Simulation summary

Q: What does r2SCAN+SOC give for cadmoselite (cadmium selenide)?
A: The volume of the conventional unit cell is 115.4 Å³ and the number of formula units Z is 2.

Task: estimate the SevenNet-0 (machine-learned potential) result for SnSc2SrO6 in No. 155.
Answer: volume of the conventional unit cell (hexagonal axes, 30 atoms) 402.6 Å³

Task: estimate the PET-OMAD-S (machine-learned potential) result for Pb3SnSe4 in P4/mmm.
Answer: volume of the conventional unit cell (8 atoms) 223.5 Å³ and volume per atom 27.94 Å³

Q: What does N12 give for AlBiCu2Se4 in No. 121?
A: The volume of the conventional unit cell is 386.9 Å³ and the number of atoms in the cell is 16.

Q: What does r²SCAN give for AlTlLi2O4 in No. 121?
A: The volume of the conventional unit cell is 183.8 Å³ and the number of formula units Z is 2.

Q: What does GGA-PBEsol give for Nb7Ir in R-3m?
A: The volume of the conventional unit cell (hexagonal axes) is 813.4 Å³, the number of atoms in the cell is 48 and the volume per atom is 16.95 Å³.

Q: What does r²SCAN give for ZrPtCoSi2 in No. 22?
A: The volume of the conventional unit cell (Z = 12) is 873.6 Å³.

Q: What does r²SCAN give for Al5Au3Sc2 in No. 36?
A: The volume of the conventional unit cell is 709.6 Å³ and the number of formula units Z is 4.

Task: estimate the r2SCAN+rVV10 result for Fe2PdS4 in P-1.
Answer: volume of the conventional unit cell (7 atoms) 149.5 Å³

Q: What does r2SCAN+rVV10 give for orthorhombic Sb2Se3 in Pnma?
A: The volume of the conventional unit cell (20 atoms) is 556.0 Å³.

Q: What does PET-OMat-S (machine-learned potential) give for LiMg2Sn in Cm?
A: The volume of the conventional unit cell (8 atoms) is 177.4 Å³.

Q: What does PET-OMAD-S (machine-learned potential) give for SiGe7 in No. 146?
A: The volume of the conventional unit cell (hexagonal axes) is 490.2 Å³, the number of formula units Z is 3 and the volume per atom is 20.42 Å³.

Task: estimate the vdW-DF-C09 result for LuYIn4Ga2 in Pmm2.
Answer: volume of the conventional unit cell 176.3 Å³ and number of formula units Z 1

Q: What does rVV10 give for Mo2ReNbSe8 in No. 25?
A: The volume of the conventional unit cell is 256.8 Å³ and the number of atoms in the cell is 12.

Q: What does r²SCAN give for Ru5Ta2Ti3 in No. 10?
A: The volume of the conventional unit cell (10 atoms) is 149.8 Å³.

Task: estimate the SCAN+rVV10 result for O (oxygen) in No. 136.
Answer: volume of the conventional unit cell 63.21 Å³ and number of atoms in the cell 4

Task: estimate the LDA result for L12 GaFe3.
Answer: volume of the conventional unit cell 45.08 Å³ and number of formula units Z 1

Q: What does LDA give for Ir4GeSi in P4mm?
A: The volume of the conventional unit cell is 86.88 Å³ and the number of atoms in the cell is 6.

Q: What does r²SCAN give for SnSr2 in No. 62?
A: The volume of the conventional unit cell (Z = 4) is 459.6 Å³ and the volume per atom is 38.30 Å³.

Q: What does AM05 give for SrH2 in P63/mmc?
A: The volume of the conventional unit cell (6 atoms) is 82.52 Å³ and the volume per atom is 13.75 Å³.

Task: estimate the PBE+D3(BJ) result for beta-zirconium nitride chloride.
Answer: volume of the conventional unit cell (hexagonal axes, Z = 6) 309.2 Å³ and volume per atom 17.18 Å³

Q: What does r²SCAN give for In5MoHf6 in No. 65?
A: The volume of the conventional unit cell (Z = 2) is 500.6 Å³.

Q: What does GGA-PBE give for Hg4Ca3Ba3 in No. 38 (remark: doubtful: it relaxed to a cell whose proportions differ from the given one's by over 8%)?
A: The volume of the conventional unit cell is 679.8 Å³ and the number of atoms in the cell is 20.

Q: What does GGA-PBEsol give for Ba4N4ClF in No. 5?
A: The volume of the conventional unit cell is 432.4 Å³ and the number of atoms in the cell is 20.